Calculated properties

a fit to the RPA's screening (on r2SCAN's bands) run on CaSnN2 [R-3m] finished: inverse range of the screening = 1.43 Å⁻¹
a fit to the RPA's screening (on r2SCAN's bands) run on KBiTeS [R3m] finished: inverse range of the screening = 1.15 Å⁻¹
a fit to the RPA's screening (on r2SCAN's bands) run on PbCdCl4 [I4_1/amd] finished: inverse range of the screening = 1.26 Å⁻¹
a fit to the RPA's screening (on r2SCAN's bands) run on LiBO2 [I-42d] finished: inverse range of the screening = 1.54 Å⁻¹
a fit to the RPA's screening (on r2SCAN's bands) run on Ga6S7 [P3m1] finished: inverse range of the screening = 1.21 Å⁻¹
a fit to the RPA's screening (on r2SCAN's bands) run on NH4K3I4 [I-43m] finished: inverse range of the screening = 1.18 Å⁻¹
a fit to the RPA's screening (on r2SCAN's bands) run on Tl2HfCl6 [Fm-3m] finished: inverse range of the screening = 1.25 Å⁻¹
a fit to the RPA's screening (on r2SCAN's bands) run on gamma-GaSe [R3m] finished: inverse range of the screening = 1.20 Å⁻¹